Computed values

crystal & space group & case & theory & remark & result \\
\hline
InSe (0001) (P-6m2) with a trigonal La2O3 (0001) overlayer & - & - & r2SCAN+rVV10 with HSE06 band edges & - & VBO (La2O3 − InSe) -0.344 eV; CBO (La2O3 − InSe) 3.83 eV \\
NaSr4Sb3O12 & P21/c, monoclinic & - & DFT-r2SCAN & - & root mean square displacement (RMSD) of Sb along the crystallographic a axis at 298 K 0.057 angstrom; b-axis RMS displacement of Sb at 298 K 0.056 angstrom; rms displacement of Sb along c at 298 K 0.057 angstrom; root mean square displacement (RMSD) of O along the crystallographic a axis at 298 K 0.092 angstrom; b-axis RMS displacement of O at 298 K 0.091 angstrom; rms displacement of O along c at 298 K 0.089 angstrom \\
FrRb2Ag3Sb2 & R-3m & neutral Ar interstitial, 32-atom cell, from the pure elements & DFT-HSE06 & doubtful: it includes the strain energy of another functional's geometry & E_f 2.2 eV \\
CuAu-type In0.5Ga0.5As & - & - & r2SCAN+rVV10 & - & shear modulus μ 36 GPa; modulus of elasticity 91 GPa \\
C7H15N3O5 & P21, monoclinic & - & r2SCAN+rVV10 shifted to the HSE06 gap & - & static refractive index n(0) 1.60; electronic part of the relative permittivity (εel) 2.58; RI at 589 nm 1.62; Δn(λ → ∞) 0.051; Δn(589 nm) 0.054; Abbe no. 57 \\
(XeF2)(N2O4) & P-1 & - & r2SCAN+rVV10 & - & m*h (15° off [011]) 0.98 m_0; m*h (16° off [1−11]) 3.4 m_0; hole mass 17° off the a-axis 8.2 m_0 \\
Cs3SiF7 & P4/mbm, tetragonal & - & DFT-r2SCAN & - & mean Bader charge on cesium atoms 0.93 e; mean Bader charge on silicon atoms 3.41 e; mean Bader charge on fluorine atoms -0.88 e \\
LaSc3Fe & Pm-3m, cubic & - & DFT-r2SCAN & - & highest spin moment in any atom-centred sphere 0.86 μ_B \\